Calculated properties

Calculations on neutral antisite Au on the P sublattice (Au<sub>P</sub>) in Ba<sub>6</sub>PtAu<sub>2</sub>P in R3, #146 (40-atom cell, from the pure elements) with PBEsol yield a defect formation enthalpy ΔH<sub>f</sub> of 0.5 eV. With HSE06, we obtain for neutral antisite Ge on the Se sublattice (Ge<sub>Se</sub>) (site 1 of 3) in SnGe<sub>7</sub>Se<sub>3</sub>Te<sub>5</sub> in Pm, #6 (32-atom cell, from the pure elements) (remark: doubtful: it includes the strain energy of another functional's geometry) a defect formation enthalpy ΔH<sub>f</sub> of 1.9 eV. With TM, we obtain for a neutral N vacancy defect (v<sub>N</sub>) (site 2 of 5) in In<sub>6</sub>N<sub>5</sub>As in P3m1, #156 (36-atom cell, from the pure elements) (remark: doubtful: it includes the strain energy of another functional's geometry) a defect formation enthalpy ΔH<sub>f</sub> of 1.6 eV. With r²SCAN, we obtain for a neutral Cl interstitial (Cl<sub>i</sub>) in Cs<sub>3</sub>MnCl<sub>5</sub> in I4/mcm, #140 (36-atom cell, from the pure elements) a defect formation enthalpy ΔH<sub>f</sub> of -0.2 eV. Calculations on a neutral Ca vacancy defect (v<sub>Ca</sub>) in CaAg<sub>2</sub>Zn<sub>2</sub> in I4/mmm, #139 (25-atom cell, from the pure elements) with r²SCAN yield a defect formation enthalpy ΔH<sub>f</sub> of 2.8 eV.